Computed values

## Zr$_{2}$TiNi$_{4}$As$_{4}$ (space group No. 6)
r2SCAN results
density of states at the Fermi level: 0.19 per eV per atom

## CaAgZn$_{2}$Ga$_{2}$ (space group No. 164)
r2SCAN results
density of states at the Fermi level: 0.32 per eV per atom

## InBi$_{4}$ (space group No. 12)
r2SCAN+rVV10 results
density of states at the Fermi level: 0.51 per eV per atom

## LaRh$_{2}$O$_{5}$ (space group No. 62)
r2SCAN results
density of states at the Fermi level: 0.27 per eV per atom

## Ni$_{6}$Zn$_{5}$Ga (space group No. 10)
r2SCAN results
density of states at the Fermi level: 0.29 per eV per atom

## K6Au2HgO (space group C2/m)
r2SCAN results
density of states at the Fermi level: 0.31 per eV per atom

## Sr$_{4}$CuSn$_{8}$ (space group No. 25)
r2SCAN results
density of states at the Fermi level: 0.52 per eV per atom

## YScRu (space group No. 107)
r2SCAN results
density of states at the Fermi level: 0.38 per eV per atom